DFT results

Fe4Si7Ge [Imm2] by DFT (PBEsol) => unit-cell volume 350.6 Å³, number of formula units Z 2
tantalum hydride TaH [Cccm] by DFT (r2SCAN) => unit cell volume (8 atoms) 81.55 Å³
lanthanum palladium silicide LaPdSi2 [Cmcm] by PET-OMAD-S (machine-learned potential) => cell volume V (16 atoms) 306.2 Å³
ruthenium palladium phosphide RuPdP [F-43m] by DFT (r2SCAN) => unit cell volume 171.8 Å³, number of formula units Z 4
niobium iron boride NbFeB [P-62m] by DFT (r2SCAN) => volume of the unit cell (9 atoms) 100.1 Å³
Sn2SbTe4 [C2/m] by r2SCAN+rVV10 => unit-cell volume (Z = 2) 466.6 Å³, volume per atom 33.33 Å³
NaFeClBr3 [P1] by DFT (PBEsol) => volume of the conventional unit cell 204.4 Å³, number of formula units Z 1, volume per atom 34.07 Å³
calcium yttrium oxide CaY2O2 [I4/mmm] by DFT (PBEsol) => cell volume V 254.4 Å³, number of atoms in the cell 10
Ta10CuPd [P-1] by PET-OMat-S (machine-learned potential) => volume of the unit cell (Z = 1) 211.1 Å³
RbNaHI [P4mm] by DFT (PBE) => conventional cell volume 140.6 Å³, number of formula units Z 1, volume per atom 35.15 Å³
alpha-La2S3 by MACE-MPA-0+D3(BJ) (machine-learned potential) => volume of the conventional unit cell (Z = 4) 485.0 Å³, volume per atom 24.25 Å³
Zn2CoBr6 [Ibam] by r2SCAN+U+rVV10 => conventional cell volume (36 atoms) 1086 Å³
Nb2As4O15 [P21] by DFT (r2SCAN) => unit-cell volume (42 atoms) 648.9 Å³
sodium iron selenide Na2FeSe2 [Ibam] by r2SCAN+rVV10 => unit cell volume (20 atoms) 451.8 Å³
francium thallium indium chloride Fr2Tl3InCl6 [Amm2] by DFT (r2SCAN) (remark: doubtful: the cells may differ in a second way, such as a distortion that only some of them made, so their differences needn't come from the stated change) => unit cell volume 907.9 Å³, number of formula units Z 2
Sr2Zn2SiN4 [I-42m] by DFT (r2SCAN) => unit-cell volume 292.1 Å³, number of atoms in the cell 18
Pb2SnS2Se [P3m1] by DFT (PBE) => conventional cell volume 163.8 Å³, number of formula units Z 1, volume per atom 27.30 Å³
potassium sodium telluride KNaTe [P4/nmm] by PET-OMAD-S (machine-learned potential) => volume of the conventional unit cell (6 atoms) 204.9 Å³
NiTe2 [Pa-3] by DFT (r2SCAN) => unit-cell volume 261.8 Å³, number of atoms in the cell 12
Rh3ReAs4 [Pm] by hybrid DFT (HSE06) => unit cell volume (Z = 1) 122.6 Å³
barium zirconium titanium oxide Ba3ZrTi2O9 [Amm2] by DFT (PBEsol) => cell volume (Z = 2) 396.6 Å³, volume per atom 13.22 Å³
potassium lanthanum hafnium oxide KLaHf2O6 [Amm2] by TPSS => unit cell volume 278.5 Å³, number of atoms in the cell 20, volume per atom 13.93 Å³
Pb2GeSi5 [Cm] by DFT-LDA => unit cell volume 374.5 Å³, number of atoms in the cell 16
Sb [Fm-3m] by DFT (r2SCAN) => volume of the conventional unit cell 108.7 Å³, number of atoms in the cell 4, volume per atom 27.18 Å³
AuGa [Pnma] by PET-MAD-S 1.6 (machine-learned potential) => cell volume V 142.4 Å³, number of formula units Z 4, volume per atom 17.80 Å³
SnPbSeTe [Pmm2] by PET-OMat-S (machine-learned potential) => unit cell volume (Z = 1) 131.5 Å³, volume per atom 32.88 Å³
Ba3MgMn6Cu2As6Te2 [Imm2] by DFT (r2SCAN) => conventional cell volume 945.2 Å³, number of atoms in the cell 40
trigonal Bi2Ge2Te5 by r2SCAN+D4 => conventional cell volume 285.8 Å³, number of atoms in the cell 9
KIrS2 [P-3m1] by DFT-LDA => conventional cell volume (4 atoms) 77.36 Å³
strontium iron ruthenium oxide Sr2FeRuO6 [P21/c] by r2SCAN+U => cell volume V (20 atoms) 241.4 Å³
Mn-Co-Os compound Mn6CoOs2 [C2/m] by DFT (r2SCAN) => cell volume 238.1 Å³, number of atoms in the cell 18
BiGaTe3 [R3m] by MS-PBEl => unit cell volume (hexagonal axes, 15 atoms) 436.9 Å³, volume per atom 29.12 Å³